DFT results

Within MACE-MPA-0 (machine-learned potential), CaAgO2 (P4/mmm) (on the lattice of SrAgO2) is found to have a lowest optical phonon frequency at Γ (imaginary shown as negative) of -138.1 cm^-1.
Y2HfO5 (P21/c) was studied in r2SCAN shifted to the HSE06 gap, where its direct absorption edge (α = 1 μm⁻¹) equals 6.06 eV, its calculated E_onset − E_g equals 0.30 eV, its direct absorption edge (α = 10 μm⁻¹) equals 6.57 eV, its 589 nm absorption coefficient due to k-conserving transitions equals 0.00 per μm and its photovoltaic efficiency limit of a 0.5 μm film from direct optical transitions equals 0.0 %.
amorphous Fe59Mn17Ta16Mo8 was studied in r²SCAN (remark: a learned potential made the glass; some cells are partly ordered), where its material density equals 9.75 g/cc.
Nb3Fe8Ga (#156) was studied in r2SCAN + SOC, where its spin part of the magnetisation equals 1.18 T.
PbRhPuO6 (#163) was studied in r²SCAN, where its in-plane (ab) hole effective mass equals 5.7 m_e and its hole effective mass along [001] equals 5.1 m_e.
Heusler MnNi2Al was studied in HSE (remark: doubtful), where its lowest optical phonon frequency at Γ (imaginary shown as negative) equals 224.8 cm^-1.
Within r2SCAN + SOC, Ca4Sb2S (#122) is found to have a σ_a/τ (undoped, 900 K) of 0.0018 ×10¹⁸ per Ω m s and a conductivity-to-relaxation-time ratio (undoped, c direction, 900 K) of 0.0021 ×10¹⁸ per Ω m s.
Na2V(SO4)F3 (#2) was studied in r2SCAN+U, where its heat of formation equals -2.49 eV/atom.
Nb5Ni (#123) was studied in AM05, where its lowest optical phonon frequency at Γ (imaginary shown as negative) equals 71.43 cm^-1.
La2Pd2Pt4P (#139) was studied in r²SCAN, where its ε_2^inter(3 eV) equals 13 and its ε_2^inter(5 eV) equals 9.4.
Ba2WMoO8 (#82) was studied in r²SCAN, where its density-of-states mass of conduction electrons equals 5.7 m_e, its 300 K effective density of conduction-band states N_C equals 3.4e+20 cm⁻³, its splitting between the lowest and second-lowest conduction bands equals 0.00 eV, its hole effective mass equals 4.5 m_e, its density of states effective mass of holes equals 9.3 m_e and its hole effective density of states (Nv) at 300 K equals 7.1e+20 cm⁻³.
Within r²SCAN, IrAsSe (Pca21) is found to have an avg. on-site spring constant k of Ir of 311 N/m, an avg. on-site spring constant k of As of 254 N/m and an avg. on-site spring constant k of Se of 222 N/m.
Within r2SCAN+rVV10 with HSE06 band edges, antisite antimony on the indium sublattice in In3AlSb4 (#121) (site 4d at 0 0.5 0.25, in the growth that favours it most) (remark: further charges may be stable) is found to have a defect formation energy ΔH_D,q (q = +2, E_F = E_V) of 0.57 eV, a defect formation energy ΔH_D,q (q = +1, E_F = E_V) of 0.84 eV and a defect formation energy ΔH_D,q (q = 0, E_F = E_V) of 1.50 eV.
Within r2SCANh, B2 ZrCo (Pm-3m) is found to have a local spin moment on Zr of 0.34 Bohr magnetons and a local spin moment on Co of 1.73 Bohr magnetons.
Within HSE, the hydrogen interstitial in sulvanite Cu3VS4 (#215) is found to have a charge-state transition level (+/0) referenced to the VBM of 0.45 eV and a charge-state transition level (+/0) under the CBM of 1.58 eV.
Interstitial Te in MgZnTe2 (I-42d) was studied in HSE, where its charge-state transition level (2+/0) referenced to the VBM equals 0.28 eV, its charge-state transition level (2+/0) under the CBM equals 2.51 eV, its charge-state transition level (0/-) referenced to the VBM equals 2.58 eV, its charge-state transition level (0/-) under the CBM equals 0.21 eV, its charge-state transition level (-/2-) referenced to the VBM equals 2.61 eV and its charge-state transition level (-/2-) under the CBM equals 0.18 eV.
RbAsSe2 (#15) was studied in r2SCAN+rVV10, where its As–Se nearest-neighbor distance equals 2.30 Å and its Rb–Se nearest-neighbor distance equals 3.41 Å.
Mo2CoB2 (Immm) was studied in the RPA on the volume (on r2SCAN's orbitals), where its RPA equilibrium volume equals 10.23 A^3/atom.
A thulium monovacancy in CsTmZnSe3 (#63) was studied in HSE (remark: further charges may be stable; 4f levels left out), where its charge-state transition level (+/-) referenced to the VBM equals 0.73 eV, its charge-state transition level (+/-) under the CBM equals 2.34 eV, its charge-state transition level (-/3-) referenced to the VBM equals 1.48 eV and its charge-state transition level (-/3-) under the CBM equals 1.59 eV.
Within r²SCAN, Sc5CO5 (C2/m) is found to have a λ at the reflectance dip of 720 nm and a reflectance R(λ_dip) of 6 %.
C12H9EuN2O8 (#9) was studied in r2SCAN+rVV10, where its mean Bader basin volume V_Bader of N equals 12.4 Å^3, its mean Bader basin volume V_Bader of H equals 4.0 Å^3, its mean Bader basin volume V_Bader of Eu equals 15.0 Å^3, its mean Bader basin volume V_Bader of C equals 8.7 Å^3 and its mean Bader basin volume V_Bader of O equals 17.1 Å^3.
Within Meep, on r2SCAN, B2 MnZn (#221) is found to have a WGP ER (λ = 365 nm) of 43.1 dB and a transmittance of the wire-grid polariser at a wavelength of 365 nm of 62 %.
InSbSe (#8) was studied in r2SCAN+rVV10, where its bulk modulus equals 22 GPa.
Zr10Sn3Bi3 (#189) was studied in r²SCAN, where its ratio of absorption cross-section to particle volume for a small sphere suspended in water at wavelengths of 400 to 700 nm equals 15 μm²/μm³ and its ratio of absorption cross-section to particle volume for a small sphere suspended in water at wavelengths of 700 to 1350 nm equals 5.2 μm²/μm³.
Within r²SCAN, Co4Si5 (#11) is found to have a mean atomic volume of 11.9 A^3/atom.
Within r²SCAN, HfFeGe (#62) is found to have a V_zz at the Ge nucleus of 3.50 ×10²¹ V/m², an asymmetry parameter of the electric field gradient at Ge of 0.07, a modulus of the germanium nuclear quadrupole coupling e²Qq/h of 16.6 MHz and a highest Ge NQR frequency of 2.76 MHz.
Within r2SCAN+rVV10, Ca4PbTeSe4 (#87) is found to have a heat of formation of -1.91 eV/atom.
Tl2SrPuCl8 (#2) was studied in r2SCAN+U, where its mean Bader charge on thallium atoms equals 0.78 e, its mean Bader charge on strontium atoms equals 1.66 e, its mean Bader charge on plutonium atoms equals 2.30 e and its mean Bader charge on chlorine atoms equals -0.69 e.
Within r²SCAN, a neutral tin monovacancy in Ca2SnGe2 (#127) (Sn-rich) is found to have an energy of formation of 0.85 eV.
Within r²SCAN, Ac2Mn2S5 (#12) is found to have a Mn–S nearest-neighbor distance of 2.39 Å and an Ac–S nearest-neighbor distance of 3.03 Å.
Within r2SCAN+rVV10, the 121Sb Mössbauer spectrum of CsCo2SbBr8 (R-3) is found to have a Sb IS vs. InSb of -9.56 mm/s, an e²qQ for Sb of 0.14 mm/s, a V_zz at the Sb nucleus of -0.33 ×10²¹ V/m² and an asymmetry parameter of the electric field gradient at Sb of 0.00.
Within r2SCAN+U, BaSr7Mn2Ti6O24 (#38) is found to have a C44 of 105 GPa, a C55 of 125 GPa and a C66 of 126 GPa.